Simulation summary

| Crystal | Space group | Functional | MLIP adsorption energy E_ads of C at the MLIP-relaxed geometry [eV] | Energy of adsorption of CH₃ from a machine-learning force field (MLFF) at the MLFF-relaxed geometry [eV] | Adsorption energy difference E_ads(C) − E_ads(CH₃) from MLIP relaxations [eV] |
|---|---|---|---|---|---|
| GeInIrLaSn(001) surface | P4/nmm, no. 129 | learned potential, on a structure that it relaxed and DFT didn't | 2.75 | 0.55 | 2.20 |